Computed values

crystal, space group, method, result
monoclinic Bi2Hg3S2Cl8, No. 12, r²SCAN+rVV10, phonon entropy at 50 K 122 J/(mol K); phonon entropy at 100 K 270 J/(mol K); phonon entropy at 200 K 482 J/(mol K); phonon entropy at 298 K 620 J/(mol K); phonon entropy at 600 K 874 J/(mol K); phonon entropy at 1000 K 1064 J/(mol K)
orthorhombic ZnAl2SiO6, No. 64, "PET-MAD, harmonic, on a structure that the potential relaxed and DFT didn't", "ω_upper/ω_lower of the lowest phonon gap (MLIP, 1 if none) 1.11; E_ZP (ML potential) 88.4 meV/atom; vibrational entropy at 298 K from a machine-learning potential 130 J/(mol K)"